chalcopyrite CuAlSe2 (I-42d)
functional: r2SCAN meta-GGA
cell volume: 345.8 Å³
number of formula units Z: 4
volume per atom: 21.61 Å³

trigonal CoFe$_2$Mn (P3m1, no. 156)
functional: PET-OMat-S (machine-learned potential)
cell volume (Z = 1): 41.24 Å³
volume per atom: 10.31 Å³

orthorhombic Br$_3$IMgRb$_2$ (Immm, no. 71)
functional: PET-MAD-S 1.6+D3(BJ) (machine-learned potential)
cell volume: 513.7 Å³
number of atoms in the cell: 14
volume per atom: 36.69 Å³

trigonal ordered Rb$_{0.5}$K$_{1.5}$NaAs (P3m1, no. 156)
functional: r2SCAN meta-GGA
cell volume: 265.8 Å³
number of atoms in the cell: 8